According to r2SCAN's bands fitted to HSE06's (with spin-orbit coupling), ordered Ga₀.₅Al₀.₅Sb (space group R3m, No. 160) has a band gap of the bands used, in HSE06 with spin-orbit coupling of 0.81 eV.

According to r2SCAN's bands fitted to HSE06's (with spin-orbit coupling), Y₄Rh₃PtSbTe₃ (space group R3m, No. 160) (temperature: 600, bands: hse06, carriers: holes, doping: 19) has a band gap of the bands used, in HSE06 with spin-orbit coupling of 0.52 eV.

According to r2SCAN's bands fitted to HSE06's (with spin-orbit coupling), ordered Sn₀.₅Ge₀.₅Te (space group Pmc2₁, No. 26) has a band gap of the bands used, in HSE06 with spin-orbit coupling of 0.72 eV.

According to r2SCAN's bands fitted to HSE06's (with spin-orbit coupling), ZrGeTe₄ (space group Cmc2₁, No. 36) (temperature: 600, bands: hse06, carriers: holes, doping: 19) has a band gap of the bands used, in HSE06 with spin-orbit coupling of 0.47 eV.